Calculated properties

HSE06 hybrid DFT run on BaNbVO₆(10-10) slab (P3), terminated by half a plane of BaO₂ over V, from the bulk band edges finished: surface IP = 7.3 eV
r2SCAN+rVV10 run on Li₂Te(111) [Fm-3m] covered by NiAl(110) [Pm-3m] finished: minimum interfacial distance = 2.54 Å, potential step due to the interface dipole = 1.26 eV
r2SCAN meta-GGA run on Mg₆SO₃Se₂ (P1) finished: maximum distance from Mg to its first-shell neighbors = 2.201 Å
r2SCAN meta-GGA run on Zr₄TlC₂(0001) slab (P6₃/mmc) finished: surface energy γ = 1.7 J/m2
r2SCAN+rVV10 run on Zr3PtC (Pnma), (121) surface finished: surface energy γ = 2.4 J/m2
r2SCAN+rVV10 run on CsSnI₃ (Pnma) finished: shortest Sn–I bond length = 3.13 Å, shortest Cs–I bond length = 3.86 Å
DFT (PBEsol) run on KHBr2 (I4/mcm) finished: min. optical phonon freq. at Γ (imag. as negative) = 37.15 cm-1, one-third of the trace of the high-frequency dielectric tensor = 2.991, directionally averaged long-wavelength refractive index = 1.729, extraordinary minus ordinary refractive index = -0.205
HSE06 hybrid DFT run on NbMn4In (F-43m) finished: min. optical phonon freq. at Γ (imag. as negative) = -49.34 cm-1
OFR2 run on PdPb₃ (Pmmn) finished: mean density of states in a window of roughly ±0.2 eV centred on E_F = 0.447 states/eV per atom
r2SCAN meta-GGA run on cubic Laves phase YbFe₂ (remark: metallic, and in good metals electrons carry most of the heat) finished: K/μ = 2.06, v_l = 3.52 km/s, transverse sound velocity = 1.91 km/s, average sound speed v_avg = 2.13 km/s, Debye characteristic temperature = 249 K, lower limit of lattice thermal conductivity = 0.63 W/(m·K)
HSE06 hybrid DFT run on SrSnS₂ (P2₁/c) finished: ε_∞ = 7.27, refractive index = 2.70, birefringence Δn = 0.094, sub-gap reflectivity R = 0.211, electronic polarizability volume = 16.8 Å³ per formula unit
r2SCAN meta-GGA run on PbZnUO₅ (C2/c) finished: electron band mass = 20.00 m_e